| crystal | space group | system | measured | method | result |
|---|---|---|---|---|---|
| BaTi2O5 (barium dititanate) | C2 | evaluated at temperature T = 300 K | thermal conductivity 0.0302 W/(cm K) (328.3 K) | r²SCAN | lattice thermal conductivity (a) 2.8 W/(m K); lattice thermal conductivity (b) 3.1 W/(m K); lattice thermal conductivity (c) 2.5 W/(m K) |
| MgO (magnesia) | P63/mmc | evaluated at temperature T = 300 K | MgO (cubic, Fm-3m): thermal conductivity 37.7 W/(m K) (311 K) | r²SCAN | lattice thermal conductivity (a) 24 W/(m K); lattice thermal conductivity (b) 24 W/(m K); lattice thermal conductivity (c) 17 W/(m K) |
| Ba2Si (dibarium silicide) | Pnma | evaluated at temperature T = 300 K | - | r²SCAN | lattice thermal conductivity 1.1 W/(m K); isotopically pure lattice thermal conductivity 1.1 W/(m K); lattice thermal conductivity in 100 nm grains 0.83 W/(m K); lattice thermal diffusivity 1.0 mm²/s; isochoric heat capacity 1.04 MJ/(m³ K); heat capacity weighted anharmonic linewidth percent of frequency 2.6 |
| RbIn(SeO4)2 | R-3 | at 300 K | - | r²SCAN | lattice thermal conductivity (c) 0.66 W/(m K) |